First-principles data

Ag₂CuTaTe₄ (P4̄2m), free carriers (electrons) by r²SCAN + spin-orbit coupling (remark: The undoped crystal's own electrons and holes change the coefficient by 10 μV/K or more up to 10¹⁸ per cm³ at 900 K, and the second set's often at heavier doping and lower temperature too. Those values hang on the gap, and on giving electrons and holes the same relaxation time. r2SCAN usually makes a gap too narrow. HSE06 gives these bands a gap of 1.63 eV) -> Seebeck coefficient at 300 K (doping 1e+18 per cm³) -587 μV/K, Seebeck coefficient at 300 K (doping 1e+19 per cm³) -390 μV/K, Seebeck coefficient at 300 K (doping 1e+20 per cm³) -202 μV/K, Seebeck coefficient at 300 K (doping 1e+21 per cm³) -68 μV/K
K2BaPu3O12 (P-1) by r²SCAN+U -> magnetisation 0.074 T